Computed values

| crystal | space group | method | remark | result |
|---|---|---|---|---|
| Tl2CaGeCl6 | R-3 | r2SCAN+rVV10 | - | volume of the conventional unit cell (hexagonal axes, 30 atoms) 845.4 Å³ |
| Ag2MgGeS4 | Pc | r²SCAN | - | cell volume V (16 atoms) 358.4 Å³ |
| SrMgZn | P4/nmm | r2SCAN+SOC | - | volume of the conventional unit cell (6 atoms) 168.4 Å³ |
| CuF | F-43m | PBE | - | unit cell volume (8 atoms) 116.2 Å³; volume per atom 14.52 Å³ |
| Ga2AlAs3 | R3 | PBE | - | unit cell volume (hexagonal axes) 852.9 Å³; number of formula units Z 6 |
| Cs3Np2Br9 | R-3c | r2SCAN+U | - | unit cell volume (hexagonal axes, 84 atoms) 3335 Å³; volume per atom 39.70 Å³ |
| Mg4NbO5 | I4/m | HSE06 | - | unit cell volume (Z = 2) 196.9 Å³; volume per atom 9.845 Å³ |
| AlBSb2 | P-4m2 | r2SCAN+D3(BJ)-ATM | - | unit-cell volume 185.7 Å³; number of formula units Z 2 |
| LaAuO2(SeO4) | P2/c | r2SCAN+rVV10 | - | unit cell volume (Z = 2) 290.5 Å³ |
| kesterite Cu2ZnSiS4 | I-4 | PBEsol | - | cell volume 280.7 Å³; number of atoms in the cell 16 |
| K2TaNbO6 | Fm-3m | PBE | - | cell volume V 522.5 Å³; number of atoms in the cell 40 |
| V3W | Immm | PBEsol | doubtful: it relaxed to a cell whose proportions differ from the given one's by over 8% | cell volume (Z = 2) 109.2 Å³ |
| MoCo2 | Cmcm | r²SCAN | - | cell volume V 147.1 Å³; number of formula units Z 4 |
| ordered Cd0.5Zn0.5Te | I-42d | HSE06 | - | unit cell volume 511.7 Å³; number of atoms in the cell 16; volume per atom 31.98 Å³ |
| BaSr2AlO4F | I4/mcm | r²SCAN | - | unit-cell volume (Z = 4) 533.9 Å³ |
| double perovskite Ba2LuNbO6 | - | PBE | - | unit cell volume (Z = 4) 602.6 Å³ |
| Ti4RhPd | P4/mmm | r²SCAN | - | unit-cell volume 93.42 Å³; number of atoms in the cell 6 |
| BaCu3Au2 | P6/mmm | r²SCAN | - | unit-cell volume 114.7 Å³; number of atoms in the cell 6 |
| Sr(OH)2 | Pnma | r²SCAN | - | unit-cell volume (Z = 4) 232.6 Å³ |
| Sn5Si9 | Imm2 | MACE-MPA-0 (machine-learned potential) | - | cell volume (28 atoms) 701.3 Å³ |
| NaSr2YF8 | I-4m2 | r²SCAN | - | volume of the conventional unit cell 353.8 Å³; number of formula units Z 2 |
| HfTiZnCu | P4mm | PET-OMat-S (machine-learned potential) | - | unit cell volume 65.55 Å³; number of atoms in the cell 4 |
| Mg4Mn4SnSi2Ge | I4mm | PBEsol | - | volume of the conventional unit cell 389.1 Å³; number of formula units Z 2 |
| ZnRhCo2C | P4/mmm | SevenNet-0 (machine-learned potential) | - | unit cell volume 56.29 Å³; number of atoms in the cell 5; volume per atom 11.26 Å³ |
| Ca3Y | Pm-3m | rev-vdW-DF2 | - | cell volume V 151.8 Å³; number of formula units Z 1 |
| TlAg11V12F72 | C2/m | r²SCAN | - | cell volume 2751 Å³; number of atoms in the cell 192 |
| BaPtGaSnGe | Aem2 | PBEsol | - | unit cell volume 457.5 Å³; number of formula units Z 4 |
| Li4Y3InF16 | P-4 | r²SCAN | - | unit-cell volume 279.8 Å³; number of formula units Z 1 |
| SrCu2SiTe4 | I-42m | r2SCAN+rVV10 | - | unit-cell volume (Z = 2) 453.0 Å³; volume per atom 28.31 Å³ |
| V2TiMoS8 | Pmm2 | rVV10 | - | unit cell volume 220.7 Å³; number of formula units Z 1; volume per atom 18.39 Å³ |
| MgHfZr | Cmcm | r²SCAN | - | conventional cell volume (Z = 4) 267.2 Å³ |
| Cs3BiF8 | P6_3mc | r²SCAN | - | volume of the conventional unit cell (24 atoms) 499.0 Å³ |